DFT results

crystal	symmetry	theory	result
Cs$_{2}$KNiF$_{6}$	No. 139	r²SCAN+U	volume of the unit cell 355.2 Å³; number of formula units Z 2
Ba$_{2}$La$_{5}$MgGa$_{12}$	No. 166	r²SCAN+rVV10	volume of the unit cell (hexagonal axes) 1593 Å³; number of formula units Z 3; volume per atom 26.55 Å³
La$_{4}$RuIrAg$_{2}$	No. 6	r2SCAN	volume of the unit cell 214.0 Å³; number of formula units Z 1
Au3Rb2KSb2	R-3m	LDA	volume of the unit cell (hexagonal axes) 692.8 Å³; number of atoms in the cell 24